Computed values

LuNi$_4$Sn (F$\bar{4}$3m); r²SCAN; average partial charge on lutetium by Bader partitioning 1.55 e; average partial charge on nickel by Bader partitioning -0.42 e; average partial charge on tin by Bader partitioning 0.13 e
C$_{12}$H$_{13}$NOS (P2$_1$); r2SCAN+rVV10; average partial charge on carbon by Bader partitioning 0.14 e; average partial charge on hydrogen by Bader partitioning 0.05 e; average partial charge on oxygen by Bader partitioning -1.23 e; average partial charge on nitrogen by Bader partitioning -1.30 e; average partial charge on sulfur by Bader partitioning 0.15 e
Sc4Ru2In5 (P2/m); r²SCAN; average partial charge on scandium by Bader partitioning 1.45 e; average partial charge on ruthenium by Bader partitioning -1.63 e; average partial charge on indium by Bader partitioning -0.51 e
KIn2AlCl6 (No. 164); r2SCAN+rVV10; average partial charge on potassium by Bader partitioning 0.87 e; average partial charge on indium by Bader partitioning 0.80 e; average partial charge on aluminum by Bader partitioning 2.47 e; average partial charge on chlorine by Bader partitioning -0.82 e
Ca6Au2Ga (Fmmm); r²SCAN; average partial charge on calcium by Bader partitioning 1.20 e; average partial charge on gold by Bader partitioning -2.52 e; average partial charge on gallium by Bader partitioning -2.14 e
NaBeGaCl$_4$ (P2$_1$/m); r²SCAN; average partial charge on sodium by Bader partitioning 0.90 e; average partial charge on beryllium by Bader partitioning 1.72 e; average partial charge on gallium by Bader partitioning 0.79 e; average partial charge on chlorine by Bader partitioning -0.85 e
FePd$_{12}$Sn$_3$ (P4/mmm); r²SCAN; average partial charge on iron by Bader partitioning 0.86 e; average partial charge on palladium by Bader partitioning -0.29 e; average partial charge on tin by Bader partitioning 0.87 e
MgRhIrIn (F$\bar{4}$3m); r²SCAN; average partial charge on magnesium by Bader partitioning 1.62 e; average partial charge on rhodium by Bader partitioning -0.86 e; average partial charge on iridium by Bader partitioning -1.44 e; average partial charge on indium by Bader partitioning 0.68 e